Within HSE06 + spin-orbit coupling, hole-type charge carriers in trigonal BiAlAsO₆ in P3̄1c, #163 is found to have a Seebeck coefficient (1e+18 cm⁻³ doping, 900 K) of 9 uV/K, a Seebeck coefficient (1e+19 cm⁻³ doping, 900 K) of 10 uV/K, a Seebeck coefficient (1e+20 cm⁻³ doping, 900 K) of 11 uV/K and a Seebeck coefficient (1e+21 cm⁻³ doping, 900 K) of 18 uV/K.
Ir3S8 in R-3 was studied in r2SCAN+rVV10, where its atomic volume equals 17 A^3/atom.
Within r2SCAN+U, monoclinic Ba₂PuO₂(PO₄)₂ in C2/m, #12 is found to have a number of electrons in occupied 3p states per P atom of 1.1, a mean energy of the filled phosphorus 3p states measured from the valence band edge of -4.58 eV, a number of electrons in occupied 2p states per O atom of 4.9 and a mean energy of the filled oxygen 2p states measured from the valence band edge of -2.49 eV.
Within DFT (r2SCAN), Hf3SnC in Cmcm is found to have a shear modulus of elasticity of 83 GPa and a Young's modulus of elasticity of 208 GPa.
orthorhombic Zr₂AuGa in Pmmm, #47 was studied in hybrid DFT (HSE06) (remark: without LO-TO splitting), where its highest phonon wavenumber at q = 0 (without LO–TO splitting) equals 240 cm^-1.
monoclinic Ta₂Mo₉ in C2/m, #12 was studied in DFT (r2SCAN), where its imaginary part of the dielectric constant due to interband transitions at 3 eV equals 24 and its imaginary part of the dielectric constant due to interband transitions at 5 eV equals 20.
cubic Fr₂RbScF₆ in Fm3̄m, #225 was studied in DFT (r2SCAN), where its principal component of the electric field gradient at the francium site equals 0.00 ×10²¹ V/m², its principal component of the electric field gradient at the rubidium site equals 0.00 ×10²¹ V/m², its principal component of the electric field gradient at the scandium site equals 0.00 ×10²¹ V/m², its principal component of the electric field gradient at the fluorine site equals 1.53 ×10²¹ V/m² and its EFG asymmetry parameter η at the F site equals 0.00.
Within DFT (r2SCAN), trigonal BaAgAu₂Ga₂ in P3̄m1, #164 is found to have an intensity reflection coefficient at 450 nm of 49 %, an intensity reflection coefficient at 550 nm of 52 %, an intensity reflection coefficient at 633 nm of 66 % and an intensity reflection coefficient at 650 nm of 68 %.
Within DFT (r2SCAN), orthorhombic Ni₄Sn in Imma, #74 is found to have a net spin moment of 0.3 Bohr magnetons per atom.
orthorhombic Fr₂NpO₃ in Cmc2₁, #36 was studied in r2SCAN+U, where its calculated minimum direct band gap equals 1.54 eV and its calculated fundamental gap including spin–orbit effects equals 1.29 eV.
triclinic Mg₂Ru₇O₁₈ in P1̄, #2 was studied in DFT (r2SCAN), where its ⟨q_Bader⟩(Mg) equals 1.78 e, its ⟨q_Bader⟩(Ru) equals 2.00 e and its ⟨q_Bader⟩(O) equals -0.98 e.
rhombohedral SrLaPS in R3m, #160 was studied in r2SCAN+rVV10 shifted to the HSE06 gap, where its n∞ equals 2.68, its optical dielectric constant equals 7.20, its index of refraction at 589 nm equals 3.26, its birefringence in the long-wavelength limit equals 0.108, its birefringence at 589 nm equals 0.055 and its photon energy hν at the 1 per micron onset of direct absorption equals 1.76 eV.
Within hybrid DFT (HSE06), Sc at the Al position next to C at the N position in wurtzite AlN in P6₃mc, #186 (remark: C_N–Sc_Al(+4) may not be converged; shallow levels aren't counted) is found to have a most positive stable net charge of 4 e.
Within DFT (r2SCAN), MgMoN2 in P63/mmc (at 12 GPa) is found to have a calculated electronic band gap of 1.0 eV.
Within r2SCAN+U, Fe2Mo2O7(SeO3)2·H2O in C2/c is found to have an E_form of -1.5 eV atom⁻¹.
Within hybrid DFT (HSE06), the hexagonal Sc₃CoIn₃Ge₂ (101̄0) surface in P6̄2m, #189 (6.1 Å film) (remark: doubtful: it includes the strain energy of another functional's geometry) is found to have a specific surface energy of 1.1 J m-2.